MnSnSb2O8 (Cmmm); r²SCAN; N(EF) with SOC: 0.13 per eV per atom
Mn-Ru-Sn compound Mn₂RuSn (I-4m2, No. 119); r²SCAN; N(EF) with SOC: 0.35 per eV per atom
SrAu3Be (P4/nmm); r²SCAN; N(EF) with SOC: 0.32 per eV per atom
MgPdAuGa (F-43m); r²SCAN; N(EF) with SOC: 0.29 per eV per atom
PtTi2Se6 (C2/m); r2SCAN+rVV10; N(EF) with SOC: 0.07 per eV per atom
La-Ni-Al-Sn compound La₃NiAl₃Sn₂ (P-62m, No. 189); r²SCAN; N(EF) with SOC: 0.60 per eV per atom
YTi2Pt9 (P4/mmm); r²SCAN; N(EF) with SOC: 0.33 per eV per atom; spin-orbit-corrected cohesive energy E_coh: 5.93 eV per atom
La10Sn3Te3 (P-62m); r²SCAN; N(EF) with SOC: 0.69 per eV per atom
LaVSn (P4/nmm); r²SCAN; N(EF) with SOC: 0.25 per eV per atom
Cs₃Pu₃SbSe₈ (R-3m, No. 166); r2SCAN+rVV10; N(EF) with SOC: 0.76 per eV per atom
Ba3Au3Al (C2/m); r²SCAN; N(EF) with SOC: 0.63 per eV per atom
Sc-Ni-Ga-Sn compound Sc₃NiGa₃Sn₂ (P-62m, No. 189); r²SCAN; N(EF) with SOC: 0.59 per eV per atom
Bi2Sn3Te6 (R3m); r2SCAN+rVV10; N(EF) with SOC: 0.09 per eV per atom
LaIr₂Si₂ (lanthanum iridium silicide) (P4/nmm, No. 129); r²SCAN; N(EF) with SOC: 0.47 per eV per atom; spin-orbit-corrected cohesive energy E_coh: 6.28 eV per atom
Sr-Au-Al compound Sr₂Au₂Al₃ (C2/m, No. 12); r²SCAN; N(EF) with SOC: 0.48 per eV per atom
LiTl₂CuSe₄ (lithium thallium copper selenide) (I-4, No. 82); r2SCAN+rVV10; N(EF) with SOC: 0.00 per eV per atom